Calculated properties

film of L12 Ni3Si(100) on monoclinic Ag2SiS3(001); r2SCAN+rVV10; shortest distance across the interface: 2.12 angstrom; interface dipole: 0.323 eV
RbK2ScCl6 in R-3, +1.5% uniaxial strain along [11-20], other dimensions held; PBEsol; ε_s: 6.2
yttrium dodecaboride (YB12) in No. 225; PET-MAD-S 1.6 (machine-learned potential); speed of sound (longitudinal, polycrystalline): 11.79 km/s; polycrystalline shear wave velocity: 7.748 km/s; θ_D from the mean sound velocity: 1261 K; vs lab value: Debye temperature 1040 K
Hg3Te2I2 in No. 15; HSE06; calculated band gap: 2.24 eV; vs lab value: band gap 1.93 eV
SrRuO4 in No. 88, at 300 K; r²SCAN; median mean free path of heat carriers: 6.6 nm; median v_g (heat carriers): 2.2 km/s; median relaxation time of heat-carrying phonons: 2.8 ps
Ti2W2CN in No. 119; HSE06 (remark: doubtful: it includes the strain energy of another functional's geometry); heat of formation: -0.58 eV atom⁻¹
NaGe2N3 in Cmc21; r²SCAN; vibrational frequency with the highest IR intensity: 668 1/cm; intensity of the strongest infrared line: 1160 km/mol; total IR intensity: 5534 km/mol; highest longitudinal-optic (LO) polar mode frequency: 996 1/cm
La6AsO12 in No. 148; r²SCAN; average QTAIM charge of La: 2.13 e; average QTAIM charge of As: 2.80 e; average QTAIM charge of O: -1.30 e
KHoS2 in No. 166, (11-20)-oriented surface, 4.0 Å film; r²SCAN (remark: not the ground state); surface ionization energy: 5.44 eV
Ba6RhTe2I3 in No. 12; r2SCAN+rVV10; μ_0M: 0.023 T; degree of spin polarisation at the Fermi energy: 3 %
ZnGaAlTe3Se in No. 1; r²SCAN; Kurtz–Perry effective second-harmonic generation coefficient d_KP: 47.2 pm/V; largest second-harmonic generation d coefficient for all-parallel polarisations: 77.0 pm/V; nonlinear optical Miller delta δ_M: 0.154 pm/V
CsCuBr2 in No. 129; PBEsol+D3(BJ); minimum optical phonon frequency ω_min at the Γ point (imaginary modes negative): 29.62 1/cm
PtRh2Zn in No. 65; PBEsol (remark: without LO-TO splitting); highest phonon wavenumber at q = 0 (without LO–TO splitting): 247 1/cm
PtNi3Si2 in No. 99; MACE-MPA-0 (machine-learned potential); heat of formation: -0.54 eV atom⁻¹
Sc4Co2NiIr in No. 166; r²SCAN; Ni NQCC (absolute value): 0.209 MHz; highest Ni NQR frequency: 0.104 MHz
indium monosulfide (InS) in No. 164; rev-vdW-DF2; C33: 30.30 GPa; C44: 12.72 GPa; Poisson's ratio (Hill): 0.254
SrAu5In in No. 119; r²SCAN; density of states at the Fermi level with spin-orbit coupling: 0.25 per eV per atom
TiIrO4 in Cmmm; r²SCAN; Fermi-level density of states: 0.38 per eV per atom
Hf3Rh4Al8 in Fm-3m; r²SCAN; modulus of rigidity: 99.2 GPa; E: 248 GPa; Poisson coefficient: 0.25; calculated density: 8.28 g/cm^3; K: 165 GPa; elastic anisotropy (universal index): 0.13
Zn4OTe3 in P-43m; PET-OMAD-S (machine-learned potential); minimum optical phonon frequency ω_min at the Γ point (imaginary modes negative): 64.11 1/cm
HfZr3N in No. 221; r²SCAN; 450 nm reflectance: 50 %; 550 nm reflectance: 55 %; 633 nm reflectance: 53 %; 650 nm reflectance: 54 %
Rb2Li14Pb3O14 in No. 71, nitrogen incorporated on the oxygen sublattice (N_{O}), site 8l at 0 0.19 0.37; DD-RSH-CAM (remark: further charges may be stable); (3+/2+) CTL above the VBM: 2.12 eV; (3+/2+) CTL below the CBM: 2.89 eV; (2+/+) CTL above the VBM: 2.25 eV; (2+/+) CTL below the CBM: 2.76 eV; (+/0) CTL above the VBM: 2.36 eV; (+/0) CTL below the CBM: 2.65 eV
Cr3Si/Si(001); r2SCAN with HSE06 band edges; n-SBH: 0.552 eV; p-SBH: 0.567 eV
KYO2 in No. 166, (10-11)-oriented surface, outermost layer a half-occupied layer of K, subsurface O, from the bulk band edges; HSE06; surface electron affinity: -1.14 eV